PET-MAD, harmonic (on a structure that the potential relaxed and DFT didn't) run on intermetallic RhPb7 (R-3) finished: MLIP-predicted lowest ω_opt(Γ) (< 0 if imaginary) = 29 cm⁻¹, highest zone-centre mode wavenumber from an ML force field neglecting LO/TO splitting = 153 cm⁻¹, lowest cell-doubling zone-boundary phonon frequency (MLIP, imaginary modes shown as negative) = -11 cm⁻¹, largest imaginary phonon frequency from a machine-learning potential (given as negative, 0 if none) = -11 cm⁻¹, maximum phonon frequency (machine-learning potential) = 153 cm⁻¹
r²SCAN+U run on Na2MgCo3O8 (sodium magnesium cobalt oxide) (C2/m) (remark: the magnetic order is undecided) finished: maximum atomic magnetic moment μ_max = 1.01 μB, μ_0M_s = 0.08 T, energy of the lowest non-ferromagnetic order relative to the ferromagnetic state = -1 meV per magnetic atom
r2SCAN meta-GGA run on Mg26CoO27 (magnesium cobalt oxide) (Fm-3m) finished: volume per atom = 9.2 Å³ per atom
r²SCAN+rVV10 run on KCuZnHfSe4 (Ama2) finished: conduction-band effective mass = 0.75 mₑ
r²SCAN+rVV10, from the optical spectrum run on 1T-NbTe2 (P-3m1) finished: plasma frequency of the Drude term = 3.39 eV
r²SCAN with spin-orbit coupling run on Ti3PdPt2Sn3 (P3m1) finished: ΔE_valley (VBM, r2SCAN) = 0.000 meV
r2SCAN meta-GGA run on intermetallic GdCu4Au (F-43m) finished: G-modulus = 42 GPa
r2SCAN meta-GGA run on Ca2Mg4Ta3N9 (calcium magnesium tantalum nitride) (P1) finished: calculated band gap = 2.09 eV
GGA-PBE run on intermetallic Dy2PtAu3In2 (Pn-3m) finished: ρ_calc = 13.26 g/cc, energy relative to competing phases = 30 meV per atom, DOS at the Fermi level = 0.47 per eV per atom
r2SCAN meta-GGA run on CuO (I4/mmm) finished: ρ_calc = 6.35 g/cc, energy relative to competing phases = 121 meV per atom, cohesive energy per atom = 4.02 eV atom⁻¹ [expt.: CuO (C2/c): density 6.4 g/cm³ (293 to 298 K), cohesive energy 3.86 eV per atom (298 K)]
r2SCAN meta-GGA run on LuCoC2 (lutetium cobalt carbide) (Amm2) finished: energy width ΔE of the transparent range above the lowest plasmon resonance = 0.00 eV, smallest principal value of ħω_p = 2.07 eV, plasmonic FOM (−Re ε/Im ε) at 633 nm = 0.00
r²SCAN+rVV10 run on Fe(O2)F6 (P-1) finished: ΔH_f = -1.41 eV atom⁻¹
r²SCAN+U run on K2LiCrF6 (potassium lithium chromium fluoride) (P4/mmm) finished: magnetization M = 0.00 Bohr magnetons per atom
r²SCAN+U run on Sr2FeRhO6 (strontium iron rhodium oxide) (I4/mmm) finished: maximum atomic magnetic moment μ_max = 3.83 μB, μ_0M_s = 0.00 T, absolute spin polarisation at the Fermi level = 0.0 %, energy of the lowest non-ferromagnetic order relative to the ferromagnetic state = -11 meV per magnetic atom
r2SCAN meta-GGA run on Ca6NiP4 (P63mc) finished: volume per atom = 22.7 Å³ per atom
GGA-PBE run on LiSe (lithium selenide) (Fm-3m) finished: calculated band gap = 0.00 eV